First-principles data

At the DFT-PBEsol level, CaZn₂O₃ (P3m1, no. 156) (at 12 GPa) (remark: without LO-TO splitting) shows a highest-frequency Γ mode without LO–TO splitting of 648 cm^-1. At the DFT-HSE06 level, AgPbAlTe3 (Cm) (on the lattice of AgCdAlTe3) (remark: without LO-TO splitting) shows a highest-frequency Γ mode without LO–TO splitting of 364 cm^-1. At the DFT-PBEsol level, Cd2GeO4 (Pbam) (remark: without LO-TO splitting) shows a highest-frequency Γ mode without LO–TO splitting of 635 cm^-1. According to MACE-MPA-0+D3(BJ) (machine-learned potential), In₆TeSe₂S₃ (P3m1, no. 156) (remark: without LO-TO splitting) has a highest-frequency Γ mode without LO–TO splitting of 286 cm^-1. According to AM05, MgCu2-type ScNi₂ (at 5 GPa) (remark: without LO-TO splitting) has a highest-frequency Γ mode without LO–TO splitting of 323 cm^-1. According to DFT-PBEsol, Na₂AlScTe₄ (P2/m, no. 10) (remark: without LO-TO splitting) has a highest-frequency Γ mode without LO–TO splitting of 277 cm^-1. At the AM05 level, RbFeMo₂O₈ (P3̄m1, no. 164) (remark: without LO-TO splitting) shows a highest-frequency Γ mode without LO–TO splitting of 946 cm^-1. According to rVV10, Sn₃CuO₄ (Amm2, no. 38) (remark: without LO-TO splitting) has a highest-frequency Γ mode without LO–TO splitting of 509 cm^-1.